## NaPbMnBr5 (C2/c, #15)
r2SCAN+U+rVV10 results
unit cell volume: 1083 Å³
number of atoms in the cell: 32

## Y2SSe2 (C2/m, #12)
DFT-LDA results
unit cell volume: 512.9 Å³
number of formula units Z: 4
volume per atom: 25.65 Å³